- GeSiC2 (space group P-6m2): r²SCAN+D3(BJ) lowest optical-branch frequency at the BZ center (negative for an imaginary mode) 46.02 cm-1, average electronic part of the relative permittivity 7.687, mean long-wavelength refractive index 2.773